Computed values

Within r2SCAN, Cd1 O3 Sn1 [R3c] (remark: doubtful: it includes the strain energy of another functional's geometry) is found to have a heat of formation of -1.63 eV per atom.

Within r2SCAN+rVV10, Cu1 O3 Sn2 [P21/c] is found to have a heat of formation of -1.40 eV per atom.

Within r2SCAN, Au1 Ca1 Sb1 [P63/mmc] is found to have a heat of formation of -0.92 eV per atom.

Within optB88-vdW, Lu3 Ru2 Zn4 [C2/m] is found to have a heat of formation of -0.37 eV per atom.

O6 Ta2 V1 [Pbcn] was studied in r2SCAN, where its heat of formation equals -2.96 eV per atom.

Within r2SCAN, Ag2 Eu1 In4 Na1 [Amm2] is found to have a heat of formation of -0.33 eV per atom.

cubic KMnF3 was studied in r2SCAN, where its heat of formation equals -3.01 eV per atom.

C2 I6 Si1 Y6 [C2/m] was studied in rev-vdW-DF2, where its heat of formation equals -1.28 eV per atom.

Ba1 O3 Sn1 [R-3m] was studied in r2SCAN, where its heat of formation equals -2.35 eV per atom.

Co3 Fe2 Mn7 Ni6 [P4/mmm] was studied in r2SCAN, where its heat of formation equals -0.27 eV per atom.

P3 S1 Sc6 Se2 [C2/m] was studied in r2SCAN, where its heat of formation equals -1.88 eV per atom.

Within r2SCAN, Hf2 O5 Pu2 S2 [I4/mmm] is found to have a heat of formation of -3.27 eV per atom.

Au2 Si5 Sr2 Zn1 [Amm2] was studied in PET-OMat-S (machine-learned potential), where its heat of formation equals -0.35 eV per atom.

Within r2SCAN+rVV10, Nd1 Se1 Te2 [Cmcm] is found to have a heat of formation of -1.34 eV per atom.

ordered CuAl0.5In0.5W2O8 [C2] was studied in r2SCAN+D3(BJ)-ATM, where its heat of formation equals -2.15 eV per atom.

Am1 Na1 Se2 [R-3m] was studied in r2SCAN+rVV10, where its heat of formation equals -1.71 eV per atom.